Calculated properties

PBEsol+DMFT run on CaRhAlSi2 (I-4m2) finished: Sommerfeld coefficient γ = 3.245 mJ/(mol K²)
r2SCAN+rVV10 run on Y4Bi2PTe (P2/m) finished: ΔE_hull = 74 meV/atom, E_coh = 4.98 eV atom⁻¹, DOS(E_F) = 0.27 per eV per atom, unrenormalised electronic heat capacity coefficient = 5.04 mJ/(mol K²), mass per unit volume = 6.83 g/cm3, formation enthalpy with spin-orbit coupling = -1.405 eV atom⁻¹
r²SCAN run on ScPtAu2 (P4mm) finished: ΔE_hull = 68 meV/atom, E_coh = 4.91 eV atom⁻¹, DOS(E_F) = 0.26 per eV per atom, unrenormalised electronic heat capacity coefficient = 2.44 mJ/(mol K²), mass per unit volume = 14.98 g/cm3, formation enthalpy with spin-orbit coupling = -0.763 eV atom⁻¹
r²SCAN run on Y2Rh3Sb (P63/mmc) finished: ΔE_hull = 36 meV/atom, E_coh = 5.43 eV atom⁻¹, DOS(E_F) = 0.45 per eV per atom, unrenormalised electronic heat capacity coefficient = 6.36 mJ/(mol K²), mass per unit volume = 8.93 g/cm3, formation enthalpy with spin-orbit coupling = -0.905 eV atom⁻¹
r2SCAN+rVV10 run on Cr2TaS6 (C2/m) finished: ΔE_hull = 64 meV/atom, E_coh = 4.76 eV atom⁻¹, DOS(E_F) = 0.30 per eV per atom, unrenormalised electronic heat capacity coefficient = 6.39 mJ/(mol K²), mass per unit volume = 4.60 g/cm3, formation enthalpy with spin-orbit coupling = -0.952 eV atom⁻¹
PBEsol+DMFT run on Hf2V3Pt (R-3m), -1.5% uniaxial strain along [0001] finished: Sommerfeld coefficient γ = 15.744 mJ/(mol K²)
PBEsol+DMFT run on MoPt5Cu4 (P4/mmm) finished: Sommerfeld coefficient γ = 17.30 mJ/(mol K²)
r²SCAN run on DyCu2Ge2 (I4/mmm) finished: ΔE_hull = 0.0 meV/atom, DOS(E_F) = 0.22 per eV per atom, unrenormalised electronic heat capacity coefficient = 2.55 mJ/(mol K²), mass per unit volume = 8.72 g/cm3
r²SCAN run on Y2CuP (Amm2) finished: ΔE_hull = 89 meV/atom, E_coh = 4.85 eV atom⁻¹, DOS(E_F) = 0.49 per eV per atom, unrenormalised electronic heat capacity coefficient = 4.64 mJ/(mol K²), mass per unit volume = 5.40 g/cm3
r²SCAN run on Hf2FePt9 (P4/mmm) finished: ΔE_hull = 0.0 meV/atom, E_coh = 6.58 eV atom⁻¹, DOS(E_F) = 0.34 per eV per atom, unrenormalised electronic heat capacity coefficient = 9.6 mJ/(mol K²), mass per unit volume = 19.21 g/cm3, formation enthalpy with spin-orbit coupling = -0.843 eV atom⁻¹
r²SCAN run on MnAu3Al (Cmcm) finished: ΔE_hull = 7 meV/atom, E_coh = 3.76 eV atom⁻¹, DOS(E_F) = 0.26 per eV per atom, unrenormalised electronic heat capacity coefficient = 3.00 mJ/(mol K²), mass per unit volume = 13.61 g/cm3, formation enthalpy with spin-orbit coupling = -0.357 eV atom⁻¹
r²SCAN run on Mg3SeS2 (Cc) finished: isochoric heat capacity C_V at T = 50 K = 29.4 J/(mol K), isochoric heat capacity C_V at T = 100 K = 70.2 J/(mol K), isochoric heat capacity C_V at T = 200 K = 117.0 J/(mol K), isochoric heat capacity C_V at T = 298 K = 133.2 J/(mol K), isochoric heat capacity C_V at T = 600 K = 145.2 J/(mol K), isochoric heat capacity C_V at T = 1000 K = 148.2 J/(mol K)
r2SCAN+rVV10 run on alpha-MoO3 (Pnma) finished: vibrational contribution to the entropy at 50 K = 5.2 J/(mol K), vibrational contribution to the entropy at 100 K = 18.4 J/(mol K), vibrational contribution to the entropy at 200 K = 48.8 J/(mol K), vibrational contribution to the entropy at 298 K = 74.8 J/(mol K), vibrational contribution to the entropy at 600 K = 132.0 J/(mol K), vibrational contribution to the entropy at 1000 K = 179.2 J/(mol K) [measured: standard entropy 18.68 cal/(mol K) (298 K)]
r²SCAN run on Sr3Sc2In9 (Immm) finished: ΔE_hull = 71 meV/atom, E_coh = 3.01 eV atom⁻¹, DOS(E_F) = 0.46 per eV per atom, unrenormalised electronic heat capacity coefficient = 15.1 mJ/(mol K²), mass per unit volume = 5.95 g/cm3
r2SCAN, harmonic, at constant volume run on TaCu3 (P4/nmm) finished: constant-volume heat capacity at 298 K (r2SCAN, harmonic approximation) = 94.8 J/(mol K)
r²SCAN run on Y4PtIn (F-43m) finished: ΔE_hull = 1 meV/atom, E_coh = 4.85 eV atom⁻¹, DOS(E_F) = 0.88 per eV per atom, unrenormalised electronic heat capacity coefficient = 12.42 mJ/(mol K²), mass per unit volume = 6.77 g/cm3, formation enthalpy with spin-orbit coupling = -0.759 eV atom⁻¹
r²SCAN run on AgZn2Ga3 (Fddd) finished: ΔE_hull = 99 meV/atom, E_coh = 2.31 eV atom⁻¹, DOS(E_F) = 0.27 per eV per atom, unrenormalised electronic heat capacity coefficient = 3.78 mJ/(mol K²), mass per unit volume = 7.38 g/cm3
r²SCAN run on Y3CuSn3 (C2/m) finished: ΔE_hull = 41 meV/atom, E_coh = 4.46 eV atom⁻¹, DOS(E_F) = 0.44 per eV per atom, unrenormalised electronic heat capacity coefficient = 7.21 mJ/(mol K²), mass per unit volume = 6.54 g/cm3, formation enthalpy with spin-orbit coupling = -0.740 eV atom⁻¹
r2SCAN+rVV10 run on Cu2MnSiTe4 (I-42m) finished: isochoric heat capacity C_V at T = 50 K = 79.2 J/(mol K), isochoric heat capacity C_V at T = 100 K = 138.4 J/(mol K), isochoric heat capacity C_V at T = 200 K = 177.6 J/(mol K), isochoric heat capacity C_V at T = 298 K = 188.8 J/(mol K), isochoric heat capacity C_V at T = 600 K = 196.8 J/(mol K), isochoric heat capacity C_V at T = 1000 K = 198.4 J/(mol K)
r²SCAN run on Ba5Ag2Au (C2/c) finished: ΔE_hull = 31 meV/atom, E_coh = 2.74 eV atom⁻¹, DOS(E_F) = 0.87 per eV per atom, unrenormalised electronic heat capacity coefficient = 16.40 mJ/(mol K²), mass per unit volume = 5.19 g/cm3, formation enthalpy with spin-orbit coupling = -0.319 eV atom⁻¹
PBEsol+DMFT run on Cr2In (I4/mmm) finished: Sommerfeld coefficient γ = 9.903 mJ/(mol K²)
r²SCAN run on Ac3O4I (P4/mmm) finished: vibrational contribution to the entropy at 50 K = 40.0 J/(mol K), vibrational contribution to the entropy at 100 K = 98.4 J/(mol K), vibrational contribution to the entropy at 200 K = 189.6 J/(mol K), vibrational contribution to the entropy at 298 K = 256.8 J/(mol K), vibrational contribution to the entropy at 600 K = 386.4 J/(mol K), vibrational contribution to the entropy at 1000 K = 486.4 J/(mol K)
r²SCAN run on Ag6Au5Sb (Immm) finished: ΔE_hull = 39 meV/atom, E_coh = 3.11 eV atom⁻¹, DOS(E_F) = 0.26 per eV per atom, unrenormalised electronic heat capacity coefficient = 7.3 mJ/(mol K²), mass per unit volume = 13.48 g/cm3, formation enthalpy with spin-orbit coupling = -0.028 eV atom⁻¹
r²SCAN run on MgPd6Au (P4/mmm) finished: ΔE_hull = 18 meV/atom, E_coh = 3.99 eV atom⁻¹, DOS(E_F) = 1.02 per eV per atom, unrenormalised electronic heat capacity coefficient = 19.28 mJ/(mol K²), mass per unit volume = 11.62 g/cm3, formation enthalpy with spin-orbit coupling = -0.276 eV atom⁻¹